Computed values

| formula | space group | functional | result |
|---|---|---|---|
| TiGeTe | No. 129 | r²SCAN | conventional cell volume 130.4 Å³; number of formula units Z 2; volume per atom 21.74 Å³ |
| AgNi | No. 166 | SevenNet-l3i5 (machine-learned potential) | conventional cell volume (hexagonal axes, 6 atoms) 88.11 Å³; volume per atom 14.69 Å³ |
| Nb4B3C | No. 63 | GGA-PBE | conventional cell volume (32 atoms) 368.3 Å³; volume per atom 11.51 Å³ |
| CuK2Sb | No. 63 | HSE | conventional cell volume 530.9 Å³; number of atoms in the cell 16 |
| Mo2WTa2 | No. 69 | EAM (force field) | conventional cell volume (Z = 4) 329.3 Å³ |
| OsCuLi4O6 | No. 5 | r²SCAN | conventional cell volume (24 atoms) 211.7 Å³ |
| AlInSe3 | No. 36 | rev-vdW-DF2 | conventional cell volume (Z = 4) 519.9 Å³ |
| Sc8B2N2Se3S | No. 12 | PET-OMAD-S (machine-learned potential) | conventional cell volume 504.0 Å³; number of atoms in the cell 32 |
| Mg4Se3O | No. 221 | HSE | conventional cell volume (Z = 1) 143.8 Å³ |
| PbSnSe2 | P4/mmm | HSE | conventional cell volume (Z = 1) 113.4 Å³; volume per atom 28.35 Å³ |
| Ba4GeBr4 | No. 2 | r²SCAN | conventional cell volume 395.4 Å³; number of atoms in the cell 9 |
| GaPt4La2Sb3 | No. 115 | r²SCAN | conventional cell volume 219.6 Å³; number of atoms in the cell 10 |
| ZnMgO2 | No. 31 | LDA | conventional cell volume (8 atoms) 92.32 Å³; volume per atom 11.54 Å³ |
| HgSO4 (mercuric sulfate) | No. 31 | MACE-MPA-0 (a learned potential that was trained on PBE), at its own relaxed structure and not DFT's | conventional cell volume 165.6 Å³; number of formula units Z 2; volume per atom 13.80 Å³ |
| MoHf3CN3 | No. 38 | r²SCAN | conventional cell volume (Z = 2) 183.5 Å³; volume per atom 11.47 Å³ |
| LuNaP2O6 | No. 146 | WC | conventional cell volume (hexagonal axes, Z = 3) 403.1 Å³ |